Q: What does r2SCAN+rVV10 give for digallium trisulfide (Cmc21, #36) (at 600 K)?
A: The upper cut-off frequency enclosing 50% of the integrated spectral thermal conductivity κ(ω) is 41 1/cm and the upper cut-off frequency enclosing 90% of the integrated spectral thermal conductivity κ(ω) is 129 1/cm.

Task: estimate the r2SCAN result for AgTa4S8 (P63/mmc).
Answer: principal EFG component Vzz at the Ag site -1.40 ×10²¹ V/m² and Ag-site field-gradient asymmetry parameter 0.00

Task: estimate the r2SCAN+rVV10 result for C24H20N4O4 (P-1, #2).
Answer: E_hull 182 meV per atom, atomisation energy per atom 5.23 eV/atom and density 1.49 g/cm^3

Q: What does r2SCAN+rVV10 give for the α-Al(100)/cubic Nb3Sn(100) interface, coincidence cell 3?
A: The work of interfacial separation is 3.76 J/m^2, the shortest interfacial contact distance is 2.69 Å and the Φ(Al) − Φ(Nb3Sn) is 0.722 eV.

Task: estimate the r2SCAN + SOC result for chalcopyrite cadmium germanium diphosphide.
Answer: intrinsic Seebeck coefficient along the a axis at 900 K -362 μV/K and c-axis Seebeck coefficient αc (undoped, T = 900 K) -325 μV/K

Task: estimate the r2SCAN result for Sc4GeAs2P (P2/m, #10).
Answer: Sc 3d partial density of states at the Fermi level per eV per Sc atom 0.24, Ge 4s partial density of states at the Fermi level per eV per Ge atom 0.003, Ge 4p partial density of states at the Fermi level per eV per Ge atom 0.66, As 4s partial density of states at the Fermi level per eV per As atom 0.003, As 4p partial density of states at the Fermi level per eV per As atom 0.17 and P 3p partial density of states at the Fermi level per eV per P atom 0.11

Q: What does r2SCAN+U give for YbV4O8 (P21/c, #14)?
A: The N(EF) including spin-orbit coupling is 0.36 per eV per atom.

Q: What does r2SCAN give for ScNiRu2Ga4 (R-3m)?
A: The Sc 3d orbital occupancy per atom is 1.9, the centroid of the occupied Sc 3d PDOS (EF = 0) is -2.24 eV, the Ni 3d orbital occupancy per atom is 8.9, the centroid of the occupied Ni 3d PDOS (EF = 0) is -2.37 eV, the Ru 4d orbital occupancy per atom is 7.5 and the centroid of the occupied Ru 4d PDOS (EF = 0) is -2.41 eV.

Q: What does rVV10 give for HRhS2 (Pmn21, #31)?
A: The bulk modulus B0 is 45 GPa.

Q: What does r2SCAN+U give for CoCrZrO5 (P-1, #2)?
A: The density is 5.57 g/cm^3, the energy above the lowest-energy combination of other phases is 86 meV per atom and the DOS at the Fermi level is 0.09 per eV per atom.

Q: What does HSE06 + SOC give for hole carriers in magnesium silicon diphosphide (Pna21, #33)?
A: The Seebeck coefficient (1e+18 cm⁻³ doping, 300 K) is 452 μV/K, the Seebeck coefficient (1e+19 cm⁻³ doping, 300 K) is 259 μV/K, the Seebeck coefficient (1e+20 cm⁻³ doping, 300 K) is 102 μV/K and the Seebeck coefficient (1e+21 cm⁻³ doping, 300 K) is 69 μV/K.

Q: What does r2SCAN+rVV10 give for SrIn2SnBr6 (R3, #146)?
A: The principal EFG component Vzz at the Sr site is 2.05 ×10²¹ V/m², the Sr-site field-gradient asymmetry parameter is 0.00, the Sr quadrupolar coupling magnitude is 15.1 MHz, the highest NQR transition frequency for Sr is 2.52 MHz, the principal EFG component Vzz at the Sn site is 0.40 ×10²¹ V/m² and the Sn-site field-gradient asymmetry parameter is 0.00.

Task: estimate the r2SCAN + SOC result for hole carriers in Ag2BiScS4 (P2/m, #10) (remark: The undoped crystal's own electrons and holes change the coefficient by 10 μV/K or more up to 10¹⁸ per cm³ at 900 K, and the second set's often at heavier doping and lower temperature too. Those values hang on the gap, and on giving electrons and holes the same relaxation time. r2SCAN usually makes a gap too narrow. HSE06 gives these bands a gap of 1.15 eV).
Answer: Seebeck coefficient (1e+18 cm⁻³ doping, 600 K) 541 μV/K, Seebeck coefficient (1e+19 cm⁻³ doping, 600 K) 352 μV/K, Seebeck coefficient (1e+20 cm⁻³ doping, 600 K) 210 μV/K and Seebeck coefficient (1e+21 cm⁻³ doping, 600 K) 88 μV/K

Task: estimate the PBEsol result for CsLiZnS2 (I-4m2, #119).
Answer: formation enthalpy -1.18 eV/atom

Task: estimate the r2SCAN+rVV10 with HSE06 band edges result for trigonal Rb2PtC2(10-10) contacted by tetragonal ZrAl3(001) (remark: this method failed a lab check: a barrier's change between two metals on one substrate).
Answer: electron Schottky barrier 1.36 eV and hole Schottky barrier 0.13 eV

Q: What does PBEsol give for Y2BC2 (I4/mmm)?
A: The lowest Γ-point optical vibrational wavenumber is 133 1/cm, the ω_max(Γ) without LO-TO splitting is 1284 1/cm and the rms vibrational wavenumber is 492 1/cm.